Tl2PaNp2Se6 [C2/m, #12]
functional: r²SCAN+rVV10
total magnetization per formula unit: 0.00 μB

FrBaP [P4/nmm, #129]
functional: r²SCAN+rVV10
total magnetic moment: 0.00 μB per formula unit

TaMn3Ge2C2 [P3m1, #156]
functional: r²SCAN+rVV10
remark: another spin order may be lower
net magnetic moment: 6.44 μB per formula unit

RbLiBe2Cl6 [C2/c, #15]
functional: PBE
magnetic moment: 0.00 μB/formula unit

Sm2Zn6Sb7 [R-3m, #166]
functional: r2SCAN
remark: 4f moments left out
magnetic moment: 0.00 μB/formula unit

CaInCl4 [C2/m, #12]
functional: r²SCAN+rVV10
magnetic moment: 0.00 μB per formula unit

Sb4O5Br2 [P21/c, #14]
functional: r²SCAN+rVV10
net moment: 0.00 μB/formula unit

LiCuNi2O4 [P-1]
functional: r2SCAN
net moment per formula unit: 0.00 μB

copper iron tin sulfide [I-42m, #121]
functional: r2SCAN
total magnetic moment: 0.00 μB per formula unit

iron sesquioxide [C2/c, #15]
functional: r²SCAN+U
magnetic moment per formula unit: 2.5 μB

Mg2NbNi9 [P4/mmm, #123]
functional: r2SCAN
magnetic moment: 2.22 μB per formula unit

MnZnCo2Se4 [P-42m, #111]
functional: revTPSS
remark: another spin order may be lower
magnetic moment: 9.93 μB/formula unit